DFT results

Pd12TeSeS2 (Imm2, No. 44) / GGA-PBEsol (remark: doubtful: the cell and its end members may not have kept one structure) / E_mix (ref. Pd6SeS and Pd6TeS, both Amm2): -1.314 meV per atom